{"compound": "TaNb₂Mo₃", "space_group": "P4/mmm", "method": "MS-B86bl", "density of states within about 0.2 eV of the Fermi level [states/eV per atom]": 0.594}
{"compound": "PrNi5", "space_group": "P6/mmm", "system": "+0.8% biaxial strain in the (0001) plane", "method": "MGGAC", "remark": "doubtful: the cells may differ in a second way, such as a distortion that only some of them made, so their differences needn't come from the stated change", "density of states within about 0.2 eV of the Fermi level [states/eV per atom]": 0.686}
{"compound": "Ta₃W₂", "space_group": "R-3m", "method": "DFT-HSE06", "density of states within about 0.2 eV of the Fermi level [states/eV per atom]": 0.708}